Q: What does DFT (r2SCAN) give for Cu9Ga4 in which nickel replaces 11 of 36 copper atoms?
A: The volume change on forming from the elements is -11.1 %, the heat of formation is -0.189 eV/atom and the energy above competing phases is 0.032 eV/atom.

Q: What does DFT (r2SCAN) give for Sn4Au3Ba [P4/mmm]?
A: The energy above hull is 37 meV/atom, the cohesive energy is 3.57 eV/atom, the states at Fermi level is 0.37 per eV per atom, the unenhanced Sommerfeld coefficient is 6.96 mJ/(mol K²), the density is 9.68 g/cm³ and the formation energy with spin-orbit coupling is -0.411 eV/atom.